Simulation summary

With DFT (PBEsol), we obtain for ordered InSb<sub>0.5</sub>As<sub>0.5</sub> (No. 122) (remark: doubtful: the cell and its end members may not have kept one structure) a mixing energy relative to InSb and InAs in the I-4m2 structure of -3.129 meV per atom.